Computed values

At the r2SCAN+rVV10 level, Sr3Pt3Bi4 (I-43d) (remark: metallic, and in good metals electrons carry most of the heat) shows a Pugh ratio (K/G) of 4.02, a longitudinal wave velocity of 2.86 km s⁻¹, a v_t of 1.24 km s⁻¹, a mean sound speed of 1.40 km s⁻¹, a Debye characteristic temperature of 138 K and a theoretical minimum κ_L of 0.33 W/mK.
According to DFT (r2SCAN), the Ge_Zr-Nb_Zr complex in monoclinic zirconium oxide has a (+2/+1) level relative to the valence band maximum of -0.27 eV, a (+1/−1) level relative to the valence band maximum of 2.91 eV, a (−1/−2) level relative to the valence band maximum of 3.60 eV and a (−2/−3) level relative to the valence band maximum of 4.02 eV.
At the DFT (PBE) level, GdRh2Si2 (I4/mmm) shows an atomic volume of 16.7 Å³/atom.
According to DFT (r2SCAN), orthorhombic AuPtRhSc (Pmmm, No. 47) has a reflectivity (450 nm) of 61 %, a reflectivity (550 nm) of 61 %, a reflectivity (633 nm) of 56 % and a reflectivity (650 nm) of 56 %.
At the r2SCAN+rVV10 level, orthorhombic ordered In0.5Al0.5Cl2 (Pnma, No. 62) shows an electron effective mass along a of 0.67 m₀, an effective mass of electrons along the crystallographic b axis of 1.5 m₀ and a c-axis electron effective mass of 1.6 m₀.
At the DFT (r2SCAN) level, ReAlSi (P4/nmm) shows a m_e* of 0.53 m₀.
At the DFT (r2SCAN) level, trigonal Cu2YCaSi2 (P-3m1, No. 164) shows an elastic shear modulus of 50.4 GPa, an elastic modulus of 126 GPa, a Poisson's ratio ν of 0.25, a mass density of 4.46 g/cm3, a bulk modulus of elasticity of 79.2 GPa and an elastic anisotropy index Aᵁ of 0.21.
According to r2SCAN with HSE06 band edges, interstitial O in Bi10Mo3O24 (C2) (in the growth that favours it most) (remark: further charges may be stable) has a formation energy E_f of the defect with charge 0 for a Fermi level at the top of the valence band of 2.32 eV and a formation energy E_f of the defect with charge -2 for a Fermi level at the top of the valence band of 4.45 eV.
At the DFT (r2SCAN) level, trigonal Fe3VSi2 (P-3m1, No. 164) shows an electric field gradient (EFG) V_zz at vanadium nuclei of 0.11 ×10²¹ V/m², a (V_xx − V_yy)/V_zz at the V site of 0.01, a magnitude of e²qQ/h at the V site of 0.141 MHz and a highest pure quadrupole resonance frequency of vanadium of 0.030 MHz.
According to r2SCAN+rVV10, glassy Ga–Ge–As–Se (12 at.% Ga, 46 at.% Ge, 11 at.% As and 31 at.% Se) (remark: a learned potential made the glass; this method failed its lab check; its conductivities tend to be low) has a k_AF (T = 600 K) of 0.262 W/mK.
According to DFT (r2SCAN), trigonal Ra3Si6O12N2 (P-3, No. 147) has a calculated min. direct gap of 5.35 eV and a calculated band gap with SOC of 5.03 eV.
At the DFT (r2SCAN) level, hexagonal RbGe3NbO9 (P-6c2, No. 188) (remark: signs depend on the cell's orientation) shows a purely electronic Pockels coefficient r22 of -0.07 pm/V.